DFT results

When SrPd2Ag3 in Cmmm is calculated with DFT (r2SCAN), the volume of the unit cell (12 atoms) is 243.4 Å³.
We ran DFT (PBEsol) on pyrochlore Lu$_2$Hf$_2$O$_7$ and found that its volume of the unit cell (88 atoms) is 1101 Å³ and its volume per atom is 12.51 Å³.
We ran r2SCAN+D3(BJ) on MgCu$_2$ZnO$_4$ in Pmm2 and found that its volume of the unit cell is 84.54 Å³ and its number of formula units Z is 1.
When BiAs in C2/m is calculated with SevenNet-l3i5 (machine-learned potential), the volume of the unit cell is 242.1 Å³, the number of formula units Z is 4 and the volume per atom is 30.26 Å³.
We ran DFT (r2SCAN) on Li2Mo3S4 in P-1 and found that its volume of the unit cell is 299.2 Å³ and its number of atoms in the cell is 18.
We ran DFT (r2SCAN) on CaAg$_2$S$_2$ in I4$_1$/amd and found that its volume of the unit cell (20 atoms) is 431.6 Å³.
When InAlPAs in Pmn21 is calculated with SevenNet-0 (machine-learned potential), the volume of the unit cell is 197.1 Å³ and the number of atoms in the cell is 8.
When NbCo2Ni in P4/mmm is calculated with r2SCAN-L, the volume of the unit cell is 48.05 Å³, the number of atoms in the cell is 4 and the volume per atom is 12.01 Å³.
We ran mBEEF on WAl$_4$ in I4/m and found that its volume of the unit cell is 149.3 Å³ and its number of atoms in the cell is 10.
When SnGeInSb$_3$Te$_8$ in Pm is calculated with DFT (PBEsol), the volume of the unit cell is 413.5 Å³ and the number of formula units Z is 1.
When ZrCrPt$_6$ in P4/mmm is calculated with DFT (r2SCAN), the volume of the unit cell (8 atoms) is 124.8 Å³.
When RuTi$_3$CN in Amm2 is calculated with PET-MAD-S 1.6 (machine-learned potential), the volume of the unit cell is 145.1 Å³ and the number of formula units Z is 2.
We ran DFT (LDA) on Na3Sb in Pmm2 and found that its volume of the unit cell is 107.2 Å³ and its number of formula units Z is 1.
When Ta$_2$O$_4$TeI in Pm is calculated with DFT (r2SCAN), the volume of the unit cell (16 atoms) is 317.8 Å³.
We ran DFT (r2SCAN) on KCu$_2$VSe$_4$ in Ama2 and found that its volume of the unit cell (32 atoms) is 793.9 Å³.
We ran SevenNet-l3i5 (machine-learned potential) on Co$_4$NiSi$_{10}$ in I4/mmm and found that its volume of the unit cell is 387.1 Å³ and its number of atoms in the cell is 30.
When Mo$_2$IrNi in Pmmm is calculated with MACE-MPA-0 (machine-learned potential), the volume of the unit cell is 56.10 Å³ and the number of formula units Z is 1.
When K6BiAs in P4/mmm is calculated with MACE-MPA-0 (machine-learned potential), the volume of the unit cell is 296.3 Å³ and the number of atoms in the cell is 8.
When 2H delafossite AgInO$_2$ is calculated with WC, the volume of the unit cell is 119.4 Å³ and the number of formula units Z is 2.
We ran DFT (r2SCAN) on ordered Mg$_{0.5}$Zn$_{0.5}$S in R3m and found that its volume of the unit cell (hexagonal axes, 12 atoms) is 252.5 Å³ and its volume per atom is 21.04 Å³.
When LiV3O6 in P21/c is calculated with DFT (r2SCAN), the volume of the unit cell (Z = 2) is 186.0 Å³ and the volume per atom is 9.300 Å³.
We ran r2SCAN+SOC on InGa$_5$P$_3$Bi$_3$ in P3m1 and found that its volume of the unit cell is 321.5 Å³ and its number of formula units Z is 1.
We ran SCAN+rVV10 on Kr in Fm-3m and found that its volume of the unit cell is 170.0 Å³ and its number of atoms in the cell is 4.
When TaVSe4 in P2/m is calculated with rev-vdW-DF2, the volume of the unit cell (Z = 1) is 126.4 Å³.